| Crystal | Symmetry | Functional | Result |
|---|---|---|---|
| RbCrV2O7 | P2/c, no. 13 | r2SCAN+U | effective density of valence states at 300 K 1.4e+21 per cm³; distance to the next valence band of its spin 0.00 eV; distance to the valence top of the other spin 1.10 eV |
| CeTaO4 | I41/a | r2SCAN+U | effective density of valence states at 300 K 7e+20 per cm³; distance to the next valence band of its spin 0.00 eV; distance to the valence top of the other spin 2.99 eV |
| AlVO3 | Pnma, no. 62 | r2SCAN+U | effective density of valence states at 300 K 2.9e+20 per cm³; distance to the next valence band of its spin 0.00 eV; distance to the valence top of the other spin 1.62 eV |
| Rb3NaU3Se8 | C2/m | r2SCAN+rVV10 | effective density of valence states at 300 K 3.4e+20 per cm³; distance to the next valence band of its spin 0.01 eV; distance to the valence top of the other spin 1.18 eV |
| Na3Sc2USe6 | C2/m, no. 12 | r2SCAN meta-GGA | effective density of valence states at 300 K 2.4e+20 per cm³; distance to the next valence band of its spin 0.00 eV; distance to the valence top of the other spin 1.86 eV |
| KLiNp2Cl8 | P-1 | r2SCAN+rVV10 | effective density of valence states at 300 K 3.3e+20 per cm³; distance to the next valence band of its spin 0.03 eV; distance to the valence top of the other spin 2.61 eV |
| SrCu2(SeO3)2Cl2 | P21, no. 4 | r2SCAN meta-GGA | effective density of valence states at 300 K 6.1e+20 per cm³; distance to the next valence band of its spin 0.00 eV; distance to the valence top of the other spin 0.04 eV |
| CoMnWO6 | P-31c, no. 163 | r2SCAN+U | effective density of valence states at 300 K 1.4e+20 per cm³; distance to the next valence band of its spin 0.00 eV; distance to the valence top of the other spin 0.21 eV |
| NaCrHf2F11 | P-1 | r2SCAN+U | effective density of valence states at 300 K 1.3e+21 per cm³; distance to the next valence band of its spin 0.94 eV |
| Co2MnFe3(PO4)6 | R3, no. 146 | r2SCAN+U | effective density of valence states at 300 K 3e+20 per cm³; distance to the next valence band of its spin 0.01 eV; distance to the valence top of the other spin 0.09 eV |
| iron(III) selenate (Fe2(SeO4)3) | P21/c, no. 14 | r2SCAN+U | effective density of valence states at 300 K 5.7e+20 per cm³; distance to the next valence band of its spin 0.00 eV; distance to the valence top of the other spin 0.03 eV |
| TlMgTiCl6 | Cc, no. 9 | r2SCAN+U+rVV10 | effective density of valence states at 300 K 4.7e+20 per cm³; distance to the next valence band of its spin 0.00 eV; distance to the valence top of the other spin 0.96 eV |
| Rb4CrSe4 | P42/nmc | r2SCAN+rVV10 | effective density of valence states at 300 K 6.2e+19 per cm³; distance to the next valence band of its spin 0.07 eV; distance to the valence top of the other spin 0.56 eV |
| KPuO(PO4) | C2/c, no. 15 | r2SCAN meta-GGA | effective density of valence states at 300 K 9.6e+20 per cm³; distance to the next valence band of its spin 0.18 eV; distance to the valence top of the other spin 1.60 eV |
| Zn2NiMn3O8 | C2/m, no. 12 | r2SCAN+U | effective density of valence states at 300 K 3.5e+19 per cm³; distance to the next valence band of its spin 0.07 eV; distance to the valence top of the other spin 1.11 eV |
| UI2Br2 | C2/c | r2SCAN+rVV10 | effective density of valence states at 300 K 3.9e+20 per cm³; distance to the next valence band of its spin 0.00 eV; distance to the valence top of the other spin 0.42 eV |
| Cs2CeAs2O6 | C2/m | r2SCAN+rVV10 | effective density of valence states at 300 K 1.5e+20 per cm³; distance to the next valence band 0.45 eV |
| Rb4CoSi2O7 | P-1, no. 2 | r2SCAN+U | effective density of valence states at 300 K 4.6e+20 per cm³; distance to the next valence band of its spin 1.07 eV; distance to the valence top of the other spin 0.97 eV |
| Fr3MnF6 | I4/mmm, no. 139 | r2SCAN+U | effective density of valence states at 300 K 3e+20 per cm³; distance to the next valence band of its spin 1.87 eV; distance to the valence top of the other spin 2.25 eV |
| Ba2YbTaO6 | I4/m | r2SCAN meta-GGA | effective density of valence states at 300 K 1.9e+20 per cm³; distance to the next valence band of its spin 0.00 eV; distance to the valence top of the other spin 0.44 eV |
| Tl2PuBr2Cl4 | C2/m, no. 12 | r2SCAN+rVV10 | effective density of valence states at 300 K 2.7e+20 per cm³; distance to the next valence band of its spin 0.00 eV; distance to the valence top of the other spin 0.37 eV |
| NaIn2NpBr6 | R3, no. 146 | r2SCAN+rVV10 | effective density of valence states at 300 K 7.4e+20 per cm³; distance to the next valence band of its spin 0.11 eV; distance to the valence top of the other spin 1.09 eV |
| Na3Cr2SbTe6 | C2/m, no. 12 | r2SCAN+rVV10 | effective density of valence states at 300 K 2.8e+19 per cm³; distance to the next valence band of its spin 0.47 eV; distance to the valence top of the other spin 0.31 eV |
| lithium hexafluoroiridate(IV) (Li2IrF6) | P42/mnm, no. 136 | r2SCAN meta-GGA | effective density of valence states at 300 K 5.6e+20 per cm³; distance to the next valence band of its spin 0.00 eV; distance to the valence top of the other spin 0.30 eV |
| AmSn3I8 | P3m1, no. 156 | r2SCAN+rVV10 | effective density of valence states at 300 K 6.8e+19 per cm³; distance to the next valence band of its spin 0.00 eV; distance to the valence top of the other spin 1.67 eV |
| Ni2PdF6 | P-31m | r2SCAN+U | effective density of valence states at 300 K 3e+20 per cm³; distance to the next valence band of its spin 0.02 eV; distance to the valence top of the other spin 0.15 eV |
| Sr4CoO6 | R-3c, no. 167 | r2SCAN+U | effective density of valence states at 300 K 5e+19 per cm³; distance to the next valence band of its spin 0.18 eV; distance to the valence top of the other spin 0.22 eV |
| LiFeF6 | P42nm, no. 102 | r2SCAN+U | effective density of valence states at 300 K 1.5e+20 per cm³; distance to the next valence band of its spin 0.00 eV; distance to the valence top of the other spin 0.25 eV |
| Na6TiCl8 | R-3m | r2SCAN+U | effective density of valence states at 300 K 9.1e+20 per cm³; distance to the next valence band of its spin 0.00 eV |
| Cs3Mo4O4(PO4)3 | P1, no. 1 | r2SCAN+U | effective density of valence states at 300 K 1.7e+20 per cm³; distance to the next valence band of its spin 0.01 eV; distance to the valence top of the other spin 0.31 eV |
| CuCoMnO4 | P4122, no. 91 | r2SCAN+U | effective density of valence states at 300 K 1.8e+20 per cm³; distance to the next valence band of its spin 0.00 eV; distance to the valence top of the other spin 0.43 eV |
| RbTl2CrCl6 | P21/c, no. 14 | r2SCAN+U+rVV10 | effective density of valence states at 300 K 3.4e+20 per cm³; distance to the next valence band of its spin 0.00 eV; distance to the valence top of the other spin 0.15 eV |